Calculated properties

r²SCAN shifted to the HSE06 gap gives AgBiS2 (C2/c, monoclinic) a refractive index at 589 nm in a direction 14° from the a axis of 3.67, a nb(589 nm) of 3.82 and a refractive index (589 nm, 24° from c) of 4.29.